[HSE06+BSE] orthorhombic CO2 (space group Pna21): lowest direct exciton binding energy = 1.689 eV, spectral position of the lowest-energy bright exciton = 8.737 eV, refractive index at λ = 589 nm from the Bethe–Salpeter equation = 1.810 [observed: CO2 (solid, Pa-3): refractive index 1.41 (at 589 nm)]
[HSE06+BSE] CIN (space group R3m), at 3 GPa: lowest direct exciton binding energy = 1.159 eV, spectral position of the lowest-energy bright exciton = 4.396 eV, refractive index at λ = 589 nm from the Bethe–Salpeter equation = 2.190
[HSE06+BSE] trigonal AlSCl (space group P3m1): lowest direct exciton binding energy = 0.710 eV, refractive index at λ = 589 nm from the Bethe–Salpeter equation = 2.082
[HSE06+BSE] C7H3IN4 (space group P21), at 1.5 GPa: lowest direct exciton binding energy = 0.823 eV, spectral position of the lowest-energy bright exciton = 2.621 eV, refractive index at λ = 589 nm from the Bethe–Salpeter equation = 2.264
[HSE06+BSE] MgTiF6 (space group Fm-3m), on the lattice of MgZrF6: lowest direct exciton binding energy = 3.731 eV, spectral position of the lowest-energy bright exciton = 4.224 eV, refractive index at λ = 589 nm from the Bethe–Salpeter equation = 1.557
[HSE06+BSE] triclinic C6H16O4P2 (space group P-1): lowest direct exciton binding energy = 1.070 eV, spectral position of the lowest-energy bright exciton = 4.280 eV, refractive index at λ = 589 nm from the Bethe–Salpeter equation = 1.820
[HSE06+BSE] triclinic C7H9NO2S (space group P1): lowest direct exciton binding energy = 1.862 eV, spectral position of the lowest-energy bright exciton = 4.207 eV, refractive index at λ = 589 nm from the Bethe–Salpeter equation = 1.809
[HSE06+BSE] rhombohedral Mg2ZrPbO6 (space group R3), (0001) biaxial strain, ε = +1%: lowest direct exciton binding energy = 0.643 eV, spectral position of the lowest-energy bright exciton = 3.355 eV, refractive index at λ = 589 nm from the Bethe–Salpeter equation = 2.225
[HSE06+BSE] trigonal CsKSF6 (space group P312): lowest direct exciton binding energy = 2.256 eV, spectral position of the lowest-energy bright exciton = 3.113 eV, absorption edge at α = 10 μm⁻¹ = 2.993 eV, reflectivity at 589 nm = 5.847 %, optical constant n at 589 nm = 1.638
[HSE06+BSE] tetragonal Tl2SeCl4Br2 (space group I4/mmm): lowest direct exciton binding energy = 0.835 eV, spectral position of the lowest-energy bright exciton = 2.662 eV
[HSE06+BSE] Na2LiGaF6 (space group Fm-3m): lowest direct exciton binding energy = 2.193 eV, spectral position of the lowest-energy bright exciton = 6.814 eV, refractive index at λ = 589 nm from the Bethe–Salpeter equation = 1.454
[HSE06+BSE] cubic Rb2SCl6 (space group Fm-3m), -0.5% uniaxial deformation along [111]: lowest direct exciton binding energy = 1.008 eV, spectral position of the lowest-energy bright exciton = 2.415 eV
[HSE06+BSE] Mg5Zn2O7 (space group I4/mmm), at 10 GPa: lowest direct exciton binding energy = 0.549 eV, spectral position of the lowest-energy bright exciton = 5.405 eV, refractive index at λ = 589 nm from the Bethe–Salpeter equation = 1.828
[HSE06+BSE] MgCd2WN4 (space group I-42m), on the lattice of MgZn2WN4: lowest direct exciton binding energy = 0.339 eV, spectral position of the lowest-energy bright exciton = 3.553 eV, refractive index at λ = 589 nm from the Bethe–Salpeter equation = 2.608
[HSE06+BSE] LiNbO3-type LiTaO3, -1.5% uniaxial deformation along [0001]: lowest direct exciton binding energy = 0.574 eV, spectral position of the lowest-energy bright exciton = 4.525 eV, refractive index at λ = 589 nm from the Bethe–Salpeter equation = 2.375 [observed: unstrained LiTaO3 (R3c): refractive index 2.18 (single crystal, at 633 nm, listed as n0)]
[QSGW+BSE] rhombohedral BaAl2ZrO6 (space group R32): lowest direct exciton binding energy = 0.567 eV, spectral position of the lowest-energy bright exciton = 5.298 eV, refractive index at λ = 589 nm from the Bethe–Salpeter equation = 2.054
[G0W0+BSE] monoclinic SiO2 (space group C2/m): lowest direct exciton binding energy = 0.646 eV, refractive index at λ = 589 nm from the Bethe–Salpeter equation = 1.721 [observed: SiO2 (amorphous): refractive index 1.46 (infrared); SiO2 (α-quartz, P3121): exciton binding energy 0.6 eV (single crystal, approximate, absorption edge minus first exciton peak)]
[HSE06+BSE] rhombohedral TlKF2 (space group R-3m): lowest direct exciton binding energy = 1.091 eV, spectral position of the lowest-energy bright exciton = 3.641 eV, refractive index at λ = 589 nm from the Bethe–Salpeter equation = 2.008
[HSE06+BSE] Ge2H12B2N2 (space group P21/c): lowest direct exciton binding energy = 0.905 eV, refractive index at λ = 589 nm from the Bethe–Salpeter equation = 1.937
[HSE06+BSE] trigonal SrZn2F6 (space group P-31m), ε = +2% along [1-100], all other strain components zero: lowest direct exciton binding energy = 1.762 eV, spectral position of the lowest-energy bright exciton = 5.873 eV, refractive index at λ = 589 nm from the Bethe–Salpeter equation = 1.521
[HSE06+BSE] rhombohedral SrTiF6 (space group R-3m), (0001) biaxial strain, ε = -2.25%: lowest direct exciton binding energy = 2.767 eV, spectral position of the lowest-energy bright exciton = 4.573 eV, refractive index at λ = 589 nm from the Bethe–Salpeter equation = 1.675
[HSE06+BSE] monoclinic Ca2SOCl2 (space group C2): lowest direct exciton binding energy = 1.701 eV, spectral position of the lowest-energy bright exciton = 3.515 eV, refractive index at λ = 589 nm from the Bethe–Salpeter equation = 1.927
[HSE06+BSE] trigonal SiP2O6F2 (space group P-3), (0001) biaxial strain, ε = +0.75%: lowest direct exciton binding energy = 1.418 eV, refractive index at λ = 589 nm from the Bethe–Salpeter equation = 1.603
[HSE06+BSE] hexagonal CsSrCO3F (space group P-6m2), (11-20) biaxial strain, ε = +1.5%: lowest direct exciton binding energy = 1.887 eV, refractive index at λ = 589 nm from the Bethe–Salpeter equation = 1.655
[HSE06+BSE] Rb2LiBiF6 (space group Fm-3m): lowest direct exciton binding energy = 1.876 eV, spectral position of the lowest-energy bright exciton = 4.833 eV, refractive index at λ = 589 nm from the Bethe–Salpeter equation = 1.669
[HSE06+BSE] trigonal LaAgSeSO8 (space group P3m1) (remark: doubtful): lowest direct exciton binding energy = 1.609 eV, refractive index at λ = 589 nm from the Bethe–Salpeter equation = 1.738
[G0W0+BSE] orthorhombic AgC2N3 (space group Cmcm): lowest direct exciton binding energy = 0.657 eV, spectral position of the lowest-energy bright exciton = 4.318 eV, refractive index at λ = 589 nm from the Bethe–Salpeter equation = 2.048
[HSE06+BSE] orthorhombic CaZr2TeO8 (space group Cmmm): lowest direct exciton binding energy = 0.729 eV, refractive index at λ = 589 nm from the Bethe–Salpeter equation = 2.036
[HSE06+BSE] trigonal Mg2SiO4 (space group P-3m1): lowest direct exciton binding energy = 0.751 eV, refractive index at λ = 589 nm from the Bethe–Salpeter equation = 1.719 [observed: Mg2SiO4 (olivine): refractive index 1.65 (at 589 nm, mean index)]
[HSE06+BSE] 4H-AgI (space group P63mc), 2D form, 2L: lowest direct exciton binding energy = 0.573 eV, spectral position of the lowest-energy bright exciton = 2.323 eV
[HSE06+BSE] trigonal YGeTaO6 (space group P312), (0001) biaxial strain, ε = -2%: lowest direct exciton binding energy = 0.687 eV, spectral position of the lowest-energy bright exciton = 4.853 eV, absorption edge at α = 10 μm⁻¹ = 4.758 eV, reflectivity at 589 nm = 13.18 %, optical constant n at 589 nm = 2.140
[HSE06+BSE] hexagonal K2HfH6 (space group P-62m), ε_biax = +1.5% in the (0001) plane, all other strains zero: lowest direct exciton binding energy = 1.081 eV, spectral position of the lowest-energy bright exciton = 4.136 eV, refractive index at λ = 589 nm from the Bethe–Salpeter equation = 2.158